compound  space group  system  theory  remark  electronic heat capacity coefficient [mJ/(mol K²)]
Co5Ta  Cmmm, no. 65  -  PBEsol+DMFT  -  56.322
pyrite-type palladium diselenide (PdSe2)  -  -  PBEsol+DMFT  -  5.028
VTe3  P21/m, no. 11  sheet, 2L  PBEsol+DMFT  -  20.812
Sn2Rh  I4/mcm, no. 140  -  PBEsol+DMFT  -  2.910
Co2FeAlMn4C8  C2, no. 5  -  PBEsol+DMFT  -  30.08
TiTe3Se  Ama2, no. 40  -  PBEsol+DMFT  -  4.570
Pt2TiSe4Te2  P-3m1, no. 164  -  PBEsol+DMFT  -  11.448
ZnAl2V2  P-1, no. 2  -  PBEsol+DMFT  -  13.140
NiNbAs  Pnma, no. 62  (001) surface plane, 3.6 Å slab  PBEsol+DMFT  -  12.606
RhIrGe2  Pmc21, no. 26  SL with (m, n) = (1, 1)  PBEsol+DMFT  -  4.976
ordered W0.25Mo0.75C  Pmn21, no. 31  (100) surface plane, 4.3 Å slab  PBEsol+DMFT  -  2.992
Zr2NbMoN4  Pmm2  -  PBEsol+DMFT  -  11.664
NiIn  P63/mmc  -  PBEsol+DMFT  -  3.050
Pd5Ta  Cmmm, no. 65  (010)-plane biaxial strain: +1.6%  PBEsol+DMFT  -  6.744
AgPdHf2  P4/mmm, no. 123  -  PBEsol+DMFT  -  10.176
Ti8CN  Fm-3m  -  PBEsol+DMFT  -  42.02
VW2Se6  Cm, no. 8  -  PBEsol+DMFT  -  14.958
Al5CoY  P4/mmm, no. 123  +1% strain applied along the [100] axis  PBEsol+DMFT  -  4.718
Pd2Te  I4/mmm  -  PBEsol+DMFT  -  3.228
FeSbP  Pmn21, no. 31  at the lattice parameters of RuSbP  PBEsol+DMFT  -  10.044
FeCuCaGe2  I-4m2, no. 119  -  PBEsol+DMFT  not the ground state  32.635
β-molybdenum digermanide (MoGe2)  I4/mmm, no. 139  -1.6% strain applied along the [001] axis  PBEsol+DMFT  -  0.792
L12 SnPd3  -  -  PBEsol+DMFT  -  1.524
NiMgSi  P4/nmm, no. 129  (100) surface plane, 3.8 Å slab  PBEsol+DMFT  -  5.178
MoAg3  Pmmm  -  PBEsol+DMFT  -  9.196
RhLa2Ca2  P4/mmm, no. 123  -  PBEsol+DMFT  -  10.310
dimanganese nitride (Mn2N)  P63/mmc, no. 194  at a pressure of 4 GPa  PBEsol+DMFT  -  9.243
Ru4CaGe6  I-42m, no. 121  -  PBEsol+DMFT  -  6.94
NbVRh2Pt2Zn2  C222  -  PBEsol+DMFT  -  18.304
Pd5V  Cmmm, no. 65  (010) surface plane, 11.4 Å slab  PBEsol+DMFT  -  26.058
CoIr2W  I4/mmm, no. 139  -  PBEsol+DMFT  -  20.540
B2 ruthenium monoaluminide (RuAl)  Pm-3m, no. 221  -3.6% strain applied along the [001] axis  PBEsol+DMFT  -  4.310